Task: estimate the r2SCAN+U result for Ra2MnNpO6 (Fm-3m).
Answer: highest nuclear quadrupole resonance frequency of oxygen 0.695 MHz

Task: estimate the r2SCAN meta-GGA result for Cs2NaInH6 (Fm-3m).
Answer: highest nuclear quadrupole resonance frequency of hydrogen 0.021 MHz

Q: What does r2SCAN+rVV10 give for Fr2AgInCl6 (Fm-3m)?
A: The highest nuclear quadrupole resonance frequency of chlorine is 14.2 MHz.

Task: estimate the r2SCAN meta-GGA result for LiTiCoH6 (F-43m).
Answer: highest nuclear quadrupole resonance frequency of hydrogen 0.047 MHz

Q: What does r2SCAN+U give for FeAsO4 (I-4)?
A: The highest nuclear quadrupole resonance frequency of oxygen is 2.36 MHz.

Q: What does r2SCAN meta-GGA give for Ba2YPdO6 (Fm-3m)?
A: The highest nuclear quadrupole resonance frequency of oxygen is 1.86 MHz.

Q: What does r2SCAN meta-GGA give for Sr2ZrGeO6 (Fm-3m)?
A: The highest nuclear quadrupole resonance frequency of oxygen is 0.977 MHz.

Task: estimate the r2SCAN meta-GGA result for MgPt3B (R-3m).
Answer: highest nuclear quadrupole resonance frequency of boron 0.209 MHz

Q: What does r2SCAN meta-GGA give for Li2SrZn2Ge2 (R-3m)?
A: The highest nuclear quadrupole resonance frequency of germanium is 1.26 MHz.

Task: estimate the r2SCAN+rVV10 result for NaTl2RhCl6 (Fm-3m).
Answer: highest nuclear quadrupole resonance frequency of chlorine 17.7 MHz